- MgHg₄S₄Se in R3m, No. 160: PET-OMAD-S (machine-learned potential) K0 56 GPa